Calculated properties

NaCu₃HfSe₄ [P4̄3m], temperature: 300
functional: Boltzmann equation in PET-MAD, on a structure that the potential relaxed and DFT didn't
direction-averaged lattice thermal conductivity at 300 K from the phonon BTE with a machine-learning interatomic potential: 1.05 W m⁻¹ K⁻¹
lattice thermal conductivity along the most conductive direction at 300 K from the Boltzmann transport equation with a machine-learned potential: 1.05 W m⁻¹ K⁻¹
κL along the lowest-κ direction at 300 K (MLIP, BTE): 1.05 W m⁻¹ K⁻¹
ratio of maximum to minimum directional lattice thermal conductivity at 300 K from the Boltzmann transport equation with a machine learning interatomic potential: 1.00
average lattice thermal conductivity without isotope scattering at 300 K from the Boltzmann transport equation with a machine-learned interatomic potential: 1.05 W m⁻¹ K⁻¹
average phonon linewidth-to-frequency ratio at 300 K from the Boltzmann transport equation with a machine-learned interatomic potential: 6.46 %

Rb₂Na₂GaAl₃Bi₄Sb₁₂ [Pm], temperature: 300
functional: Boltzmann equation in PET-MAD, on a structure that the potential relaxed and DFT didn't
direction-averaged lattice thermal conductivity at 300 K from the phonon BTE with a machine-learning interatomic potential: 0.52 W m⁻¹ K⁻¹
lattice thermal conductivity along the most conductive direction at 300 K from the Boltzmann transport equation with a machine-learned potential: 0.99 W m⁻¹ K⁻¹
κL along the lowest-κ direction at 300 K (MLIP, BTE): 0.28 W m⁻¹ K⁻¹
ratio of maximum to minimum directional lattice thermal conductivity at 300 K from the Boltzmann transport equation with a machine learning interatomic potential: 3.57
average lattice thermal conductivity without isotope scattering at 300 K from the Boltzmann transport equation with a machine-learned interatomic potential: 0.52 W m⁻¹ K⁻¹
average phonon linewidth-to-frequency ratio at 300 K from the Boltzmann transport equation with a machine-learned interatomic potential: 4.94 %

CuAl₃SiAs₄Se [P1], temperature: 300
functional: Boltzmann equation in PET-MAD, on a structure that the potential relaxed and DFT didn't
direction-averaged lattice thermal conductivity at 300 K from the phonon BTE with a machine-learning interatomic potential: 12.17 W m⁻¹ K⁻¹
lattice thermal conductivity along the most conductive direction at 300 K from the Boltzmann transport equation with a machine-learned potential: 12.90 W m⁻¹ K⁻¹
κL along the lowest-κ direction at 300 K (MLIP, BTE): 11.66 W m⁻¹ K⁻¹
ratio of maximum to minimum directional lattice thermal conductivity at 300 K from the Boltzmann transport equation with a machine learning interatomic potential: 1.11
average lattice thermal conductivity without isotope scattering at 300 K from the Boltzmann transport equation with a machine-learned interatomic potential: 12.28 W m⁻¹ K⁻¹
average phonon linewidth-to-frequency ratio at 300 K from the Boltzmann transport equation with a machine-learned interatomic potential: 0.87 %

Sr6La2Al4O15 [Cc], temperature: 300
functional: Boltzmann equation in PET-MAD, on a structure that the potential relaxed and DFT didn't
direction-averaged lattice thermal conductivity at 300 K from the phonon BTE with a machine-learning interatomic potential: 0.97 W m⁻¹ K⁻¹
κL along the lowest-κ direction at 300 K (MLIP, BTE): 0.88 W m⁻¹ K⁻¹
ratio of maximum to minimum directional lattice thermal conductivity at 300 K from the Boltzmann transport equation with a machine learning interatomic potential: 1.18
average lattice thermal conductivity without isotope scattering at 300 K from the Boltzmann transport equation with a machine-learned interatomic potential: 0.97 W m⁻¹ K⁻¹
average phonon linewidth-to-frequency ratio at 300 K from the Boltzmann transport equation with a machine-learned interatomic potential: 5.02 %
ratio of coherences' conductivity κC to total lattice thermal conductivity at 300 K (Boltzmann equation, machine-learned force field): 66.08 %

Na₃TeF [Pm3̄m], temperature: 300
functional: Boltzmann equation in PET-MAD, on a structure that the potential relaxed and DFT didn't
direction-averaged lattice thermal conductivity at 300 K from the phonon BTE with a machine-learning interatomic potential: 2.69 W m⁻¹ K⁻¹
lattice thermal conductivity along the most conductive direction at 300 K from the Boltzmann transport equation with a machine-learned potential: 2.69 W m⁻¹ K⁻¹
κL along the lowest-κ direction at 300 K (MLIP, BTE): 2.69 W m⁻¹ K⁻¹
ratio of maximum to minimum directional lattice thermal conductivity at 300 K from the Boltzmann transport equation with a machine learning interatomic potential: 1.00
average lattice thermal conductivity without isotope scattering at 300 K from the Boltzmann transport equation with a machine-learned interatomic potential: 2.70 W m⁻¹ K⁻¹
average phonon linewidth-to-frequency ratio at 300 K from the Boltzmann transport equation with a machine-learned interatomic potential: 3.40 %

SrGaSnH [P3m1], temperature: 300
functional: Boltzmann equation in PET-MAD, on a structure that the potential relaxed and DFT didn't
direction-averaged lattice thermal conductivity at 300 K from the phonon BTE with a machine-learning interatomic potential: 5.52 W m⁻¹ K⁻¹
lattice thermal conductivity along the most conductive direction at 300 K from the Boltzmann transport equation with a machine-learned potential: 6.29 W m⁻¹ K⁻¹
κL along the lowest-κ direction at 300 K (MLIP, BTE): 3.98 W m⁻¹ K⁻¹
ratio of maximum to minimum directional lattice thermal conductivity at 300 K from the Boltzmann transport equation with a machine learning interatomic potential: 1.58
average lattice thermal conductivity without isotope scattering at 300 K from the Boltzmann transport equation with a machine-learned interatomic potential: 5.64 W m⁻¹ K⁻¹
average phonon linewidth-to-frequency ratio at 300 K from the Boltzmann transport equation with a machine-learned interatomic potential: 1.60 %